* ZnMnFeF6 [P4_2nm]: r2SCAN+U net magnetic moment 0.00 μB per formula unit
* SrP3 [C2/m]: HSE06 hybrid DFT net magnetic moment 0.00 μB per formula unit
* BeBr2 [Pmc2_1]: HSE06+D3 net magnetic moment 0.00 μB per formula unit
* Cs2IrBr5 [P4/mmm]: optB88-vdW (remark: another spin order may be lower) net magnetic moment 0.55 μB per formula unit
* Pd5InAs [P4/mmm]: r2SCAN meta-GGA net magnetic moment 0.00 μB per formula unit
* LiBa2TiN3 [P4/nmm]: r2SCAN meta-GGA net magnetic moment 0.00 μB per formula unit
* NaAgSc2S4 [C2/m]: r2SCAN meta-GGA net magnetic moment 0.00 μB per formula unit
* 2H-WTe2: vdW-DF-cx net magnetic moment 0.00 μB per formula unit
* In2Ni2Te [P-6m2]: r2SCAN meta-GGA (remark: another spin order may be lower) net magnetic moment 0.58 μB per formula unit
* CuPd3Ni4 [R-3m]: r2SCAN meta-GGA net magnetic moment 3.97 μB per formula unit
* Ta7Nb2Te [P2_1/c]: r2SCAN meta-GGA net magnetic moment 0.00 μB per formula unit
* Ba9In3O2 [P-3m1]: r2SCAN+rVV10 (remark: the magnetic order is undecided) net magnetic moment 0.3 μB per formula unit
* LiIrF6 [R-3]: vdW-DF-cx (remark: other calculations of this phase find no net moment) net magnetic moment 2.0 μB per formula unit
* FeSb2 [Pnnm]: r2SCAN meta-GGA net magnetic moment 0.42 μB per formula unit
* BaRh2P2 [I4/mmm]: GGA-PBE net magnetic moment 0.00 μB per formula unit
* KLaCrO3 [C2]: HSE06 hybrid DFT net magnetic moment 0.00 μB per formula unit
* Hf5CrIn2 [I4/mcm]: GGA-PBE net magnetic moment 0.00 μB per formula unit
* NiPt3 [P4/mmm]: GGA-PBEsol (remark: not the ground state) net magnetic moment 1.34 μB per formula unit
* Zr2CN [R-3m]: optB86b-vdW net magnetic moment 0.00 μB per formula unit
* CdZnFe4O8 [Pmmn]: r2SCAN meta-GGA net magnetic moment 0.00 μB per formula unit
* Ba2CrTaO6 [Fm-3m]: r2SCAN meta-GGA net magnetic moment 0.00 μB per formula unit
* Sr8Ag7Cu(AsO4)8 [Cmm2]: r2SCANh net magnetic moment 0.00 μB per formula unit
* PmCo5 [P6/mmm]: r2SCAN meta-GGA (remark: 4f moments left out) net magnetic moment 7.97 μB per formula unit
* Ti3MnB4 [Pmmm]: r2SCAN meta-GGA net magnetic moment 0.00 μB per formula unit
* Mn5O5(OH)3Br2 [Pm]: GGA-PBE net magnetic moment 0.00 μB per formula unit
* Li4Mn3Cr(PO4)4 [Pm]: HSE06 hybrid DFT (remark: the magnetic order is undecided) net magnetic moment 1.00 μB per formula unit
* KAgF4 [I4/mcm]: r2SCAN meta-GGA net magnetic moment 0.00 μB per formula unit
* Pd3Ga2O9 [C2/m]: r2SCAN meta-GGA net magnetic moment 0.00 μB per formula unit
* InSiSe3 [R-3]: r2SCAN+rVV10 net magnetic moment 0.00 μB per formula unit
* Co3N [P-6m2]: r2SCAN meta-GGA (remark: another spin order may be lower) net magnetic moment 3.82 μB per formula unit
* MgFe2Mo2O8Cl2 [C2/m]: r2SCAN+U net magnetic moment 0.00 μB per formula unit
* juangodoyite Na2Cu(CO3)2: r2SCAN+rVV10 (remark: the magnetic order is undecided) net magnetic moment 1.00 μB per formula unit